First-principles data

When ordered Cd0.5Zn0.5Te (space group P3m1) is calculated with Stillinger-Weber (force field), the cell volume is 124.1 Å³ and the number of atoms in the cell is 4.